Simulation summary

D019 ZrNi<sub>3</sub>, (10-11) facet, NM calculation by PBEsol → surface energy σ 2.63 J m⁻²
cesium indium sulfide CsIn<sub>5</sub>S<sub>8</sub> (C2/m), (101) facet by r2SCAN → surface energy σ 0.32 J m⁻²
barium cerium hafnium oxide Ba<sub>4</sub>Ce<sub>3</sub>HfO<sub>12</sub> (R-3c), (21-31) facet by r2SCAN → surface energy σ 1.03 J m⁻²
Ba-Pt compound BaPt (P6<sub>3</sub>/mmc), (20-21) facet by r2SCAN+rVV10 → surface energy σ 0.88 J m⁻²